{"formula": "Ca2CuZn2As3", "sg": "P6_3/mmc", "xc": "r²SCAN", "static k value": 19}
{"formula": "Ba2IrPdN", "sg": "P4/mmm", "xc": "r²SCAN+rVV10", "bulk modulus K [GPa]": 74}
{"formula": "Na3Li2IrO6", "sg": "C2/m", "xc": "r²SCAN", "volume [Å³/atom]": 10}
{"formula": "gadolinium orthogallate (100) (Pnma)/barium metaniobate (010) (C222_1) stack", "xc": "r²SCAN+rVV10", "work of separation [J/m2]": 1.65, "minimum distance across the interface d_min [Å]": 1.89, "interface dipole [eV]": -0.01}
{"formula": "SrAu2InGa", "sg": "P4/nmm", "xc": "r²SCAN", "principal EFG component Vzz at the Sr site [×10²¹ V/m²]": 0.62, "EFG asymmetry parameter η at the Sr site": 0.00, "size of the Sr NMR quadrupolar coupling CQ [MHz]": 4.57, "frequency of the uppermost Sr NQR line [MHz]": 0.762, "principal EFG component Vzz at the In site [×10²¹ V/m²]": -0.27, "EFG asymmetry parameter η at the In site": 0.00}
{"formula": "CaNi6Sb4", "sg": "P-6m2", "xc": "r²SCAN", "bare intraband plasma frequency ħω_p [eV]": 3.70, "lowest principal unscreened plasma frequency [eV]": 3.43, "first (lowest) plasmon energy [eV]": 16.36, "total solar absorptance of an opaque surface [%]": 45, "T_vis of a 10 nm film [%]": 33, "hyperbolic bandwidth [eV]": 0.00}
{"formula": "Mn3N4", "sg": "Pnma", "xc": "r²SCAN", "net magnetic moment μ [Bohr magnetons per atom]": 0.0}
{"formula": "LaPtAg", "sg": "Pnma", "xc": "r²SCAN", "principal EFG component Vzz at the La site [×10²¹ V/m²]": -4.53, "EFG asymmetry parameter η at the La site": 0.57, "size of the La NMR quadrupolar coupling CQ [MHz]": 22.6, "frequency of the uppermost La NQR line [MHz]": 4.67, "principal EFG component Vzz at the Ag site [×10²¹ V/m²]": -2.47}
{"formula": "Fe11InO16", "sg": "Cmcm", "xc": "r²SCAN+U", "depth of the other spin channel's band edge below the valence band maximum [eV]": 0.78, "absolute difference between majority- and minority-spin CBM energies [eV]": 0.88}
{"formula": "MgPdInSn", "sg": "P3m1", "xc": "r²SCAN", "orbital-resolved DOS at EF for Pd 4d (eV⁻¹ per Pd atom)": 0.17, "orbital-resolved DOS at EF for In 5s (eV⁻¹ per In atom)": 0.060, "orbital-resolved DOS at EF for In 5p (eV⁻¹ per In atom)": 0.34, "orbital-resolved DOS at EF for Sn 5s (eV⁻¹ per Sn atom)": 0.040, "orbital-resolved DOS at EF for Sn 5p (eV⁻¹ per Sn atom)": 0.53}
{"formula": "La2CF2", "sg": "P-3m1", "xc": "r²SCAN", "calculated E_gap [eV]": 1.0}
{"formula": "LaNiSnSi", "sg": "Cmcm", "xc": "r²SCAN", "density of states within about 0.2 eV of the Fermi energy [states/eV per atom]": 0.390}